First-principles data

[r2SCAN meta-GGA] HfCr2CP (Cmcm, no. 63): states at the Fermi level per eV per atom of its element (Hf 5d) = 0.41, states at the Fermi level per eV per atom of its element (Cr 3d) = 0.73, states at the Fermi level per eV per atom of its element (C 2p) = 0.063, states at the Fermi level per eV per atom of its element (P 3p) = 0.075
[r2SCAN+rVV10] C3H9ClN2O2 (P21, no. 4): bulk over shear modulus = 3.27, longitudinal sound speed = 4.32 km/s, transverse sound speed = 2.01 km/s, mean sound speed = 2.27 km/s, Debye temperature = 324 K, minimum lattice thermal conductivity = 1.1 W/(m K)
[r2SCAN+U] CaCu(CO3)2 (P-1): field gradient Vzz (Ca) = -2.39 ×10²¹ V/m², field gradient's asymmetry (Ca) = 0.84, quadrupole coupling size (Ca) = 2.36 MHz, highest NQR line (Ca) = 0.467 MHz, field gradient Vzz (Cu) = -18.8 ×10²¹ V/m², field gradient's asymmetry (Cu) = 0.02
[r2SCAN meta-GGA] K2Sr(SeO4)2 (R-3m, no. 166): mean Bader basin volume (K) = 18.0 Å³, mean Bader basin volume (Sr) = 17.5 Å³, mean Bader basin volume (Se) = 8.0 Å³, mean Bader basin volume (O) = 15.9 Å³
[HSE06 hybrid DFT] Na3VTe4 (R3m, no. 160): formation energy = -0.67 eV per atom
[r2SCAN+rVV10] LaSiTe3 (R-3, no. 148): shear modulus = 11 GPa, Young's modulus = 29 GPa
[HISS] Na2Al2OSe3 (C2, no. 5): lowest optical phonon at the zone centre (negative if imaginary) = 65.27 cm⁻¹
[r2SCAN meta-GGA] MgZn2-type YbMg2: nearest neighbours (Mg–Mg) = 3.01 Å, nearest neighbours (Yb–Mg) = 3.55 Å